First-principles data

## Mn4Sm3Sn4 (space group Immm, #71)
r²SCAN results
energy above hull (E_hull): 0.0 meV per atom
Fermi-level density of states: 0.54 per eV per atom
bare Sommerfeld coefficient: 14.0 mJ/(mol K²)
ρ: 7.46 g/cm^3
total magnetization excluding 4f moments: 0.00 μB per formula unit
ΔH_f (incl. SOC): -0.536 eV/atom

## NbBr4 (space group C2/m)
r2SCAN+rVV10 results
C_V at 50 K: 52.5 J/(mol K)
C_V at 100 K: 90.0 J/(mol K)
C_V at 200 K: 113.0 J/(mol K)
C_V at 298 K: 119.0 J/(mol K)
C_V at 600 K: 123.5 J/(mol K)
C_V at 1000 K: 124.0 J/(mol K)

## C14H10HgN6S2 (space group C2/c, #15)
r2SCAN+rVV10 results
vibrational entropy at 50 K: 82 J/(mol K)
vibrational entropy at 100 K: 182 J/(mol K)
vibrational entropy at 200 K: 337 J/(mol K)
vibrational entropy at 298 K: 462 J/(mol K)
vibrational entropy at 600 K: 779 J/(mol K)
vibrational entropy at 1000 K: 1092 J/(mol K)

## N4NpU (space group R-3m, #166)
r²SCAN results
energy above hull (E_hull): 94 meV per atom
cohesive energy E_c: 6.17 eV/atom
Fermi-level density of states: 0.42 per eV per atom
bare Sommerfeld coefficient: 5.88 mJ/(mol K²)
ρ: 12.21 g/cm^3
ΔH_f (incl. SOC): -1.408 eV/atom

## Al2GaSc8 (space group Immm, #71)
r²SCAN results
energy above hull (E_hull): 95 meV per atom
cohesive energy E_c: 4.11 eV/atom
Fermi-level density of states: 0.67 per eV per atom
bare Sommerfeld coefficient: 17.5 mJ/(mol K²)
ρ: 3.33 g/cm^3

## CaHgGe (space group P63mc)
r²SCAN results
energy above hull (E_hull): 0.0 meV per atom
cohesive energy E_c: 2.69 eV/atom
Fermi-level density of states: 0.04 per eV per atom
bare Sommerfeld coefficient: 0.24 mJ/(mol K²)
ρ: 7.46 g/cm^3
ΔH_f (incl. SOC): -0.590 eV/atom

## thorium digermanide (ThGe2) (space group Cmmm, #65)
r²SCAN results
energy above hull (E_hull): 0.0 meV per atom
cohesive energy E_c: 5.24 eV/atom
Fermi-level density of states: 0.32 per eV per atom
bare Sommerfeld coefficient: 2.25 mJ/(mol K²)
ρ: 8.88 g/cm^3
ΔH_f (incl. SOC): -0.674 eV/atom
experimental value: ThGe2 (ZrSi2 type, Cmcm): density = 8.66 g/cm³ (X-ray)

## AlTi3Zr2 (space group R-3m, #166)
PBEsol+DMFT results
Sommerfeld coefficient γ: 28.038 mJ/(mol K²)